| compound | space group | system | method | result |
|---|---|---|---|---|
| Cs2AgAuTe2 | P-6m2 | - | DFT-LDA | lowest ω_opt(Γ) (< 0 if imaginary) 34.32 cm⁻¹ |
| tungstenite (WS2) | #194 | S_W center | HSE06 hybrid DFT | zero-phonon line for hole capture in charge state -1 0.93 eV; relaxation energy for hole capture in charge state -1 0.04 eV; luminescence peak if a centre of charge -1 captures a hole radiatively 0.89 eV; emission FWHM at room temperature for hole capture in charge state -1 0.11 eV |
| Fe3Co4 | #12 | - | r2SCAN meta-GGA | net magnetic moment μ 2.28 Bohr magnetons per atom |
| La2MgNi3Sn4 | P-4m2 | - | r2SCAN meta-GGA | bare Drude plasma energy 4.07 eV; lowest unscreened intraband plasma energy over electric-field directions 3.12 eV; lowest volume plasmon energy Ep 13.49 eV; solar-weighted absorptance of an optically thick sample 48 %; daylight transmittance of a 10 nm film 30 %; hyperbolic window width 0.00 eV |
| ZnV3O4 | Pm-3m | (100) surface | r2SCAN meta-GGA | surface energy σ 1.21 J/m^2 |
| Al2Se5 | #87 | - | r2SCAN+D4 | V/N 24.5 Å3/atom |
| CuZnNiF6 | #102 | - | r2SCAN+U | mean atoms-in-molecules (AIM) basin volume for Cu 8.8 Å^3; mean atoms-in-molecules (AIM) basin volume for Zn 8.6 Å^3; mean atoms-in-molecules (AIM) basin volume for Ni 8.8 Å^3; mean atoms-in-molecules (AIM) basin volume for F 12.5 Å^3 |
| MgSnTe2 | #156 | at 300 K | r2SCAN+rVV10 | upper cut-off frequency enclosing 50% of the integrated spectral thermal conductivity κ(ω) 31 cm⁻¹; upper cut-off frequency enclosing 90% of the integrated spectral thermal conductivity κ(ω) 63 cm⁻¹ |